At the PBEsol level, RbAg3Te2 (space group C2/m) shows a cell volume V of 657.7 Å³, a number of formula units Z of 4 and a volume per atom of 27.40 Å³.
According to r2SCAN, NbAl (space group P-6m2) has a unit cell volume of 34.35 Å³ and a number of atoms in the cell of 2.
According to r2SCAN, InRb2Ge4As7 (space group Cm, monoclinic) has a unit cell volume of 846.4 Å³ and a number of formula units Z of 2.
According to r2SCAN+rVV10, NiSO3·5H2O (space group P1, triclinic) has a cell volume (Z = 1) of 161.8 Å³ and a volume per atom of 8.090 Å³.